First-principles data

Crystal	Space group	Method	Result
Ba6SrBi3F8	P4/mmm	r2SCAN+rVV10	volume of the conventional unit cell 921.2 Å³; number of atoms in the cell 36
Te	P3_221	LDA	unit cell volume 289.0 Å³; number of atoms in the cell 9
Zr3InN	Pm-3m	r2SCAN+rVV10	cell volume (5 atoms) 90.90 Å³
Pd3CuGa	Cmcm	r2SCAN	volume of the unit cell 278.6 Å³; number of atoms in the cell 20